In2Sb2S3Se3 (R3m) | rVV10 | lowest zone-center optical phonon frequency (negative if imaginary) 20.17 1/cm
Au7Pd (Fm-3m) | DFT-r2SCAN | lowest zone-center optical phonon frequency (negative if imaginary) 56.52 1/cm